Calculated properties

| Crystal | Space group | Method | Result |
|---|---|---|---|
| tetragonal CuGa5Zr | P4/mmm | r2SCAN | formation energy -0.3 eV per atom |
| hexagonal AgLaO2 | P63/mmc | r2SCAN | calculated least direct gap 3.38 eV |